Formula	Space group	Theory	Result
BaLa4Si3O13	P63	r2SCAN	largest thin-film piezoelectric coefficient e31,f 0.54 C m⁻²
Y5AgS8 (yttrium silver sulfide)	I-4	r2SCAN	largest thin-film piezoelectric coefficient e31,f 0.75 C m⁻²; maximum piezoelectric energy-harvesting figure of merit (FOM) 2.6 GPa